Crystal	Space group	System	Functional	Calculated smallest direct gap from G₀W₀, neglecting the electron–hole interaction [eV]
Na₂TiO₃	P2₁/c, monoclinic	gap: G0W0	G0W0@r²SCAN	6.41